First-principles data

When Ga2SbTe2Se2 (space group Cm, No. 8) is calculated with PBEsol, the volume of the conventional unit cell (14 atoms) is 387.1 Å³.
When ordered Al0.4Sc0.6N (space group C2/m, No. 12) is calculated with PET-MAD-S 1.6 (machine-learned potential), the unit-cell volume (20 atoms) is 202.4 Å³ and the volume per atom is 10.12 Å³.
When theta-aluminum(III) oxide (space group C2/m, No. 12) is calculated with SevenNet-l3i5 (machine-learned potential), the unit cell volume (20 atoms) is 192.9 Å³.
When ZrWSe5 (space group I4mm, No. 107) is calculated with PBE (remark: doubtful), the volume of the conventional unit cell (14 atoms) is 576.4 Å³ and the volume per atom is 41.17 Å³.